Formula  Space group  Method  avg. Im ε_inter for λ from 800 to 2500 nm
Sn2GaPt2RhY3  Amm2  DFT (r2SCAN)  16
Sc6BiSe5  C2/m  DFT (r2SCAN)  18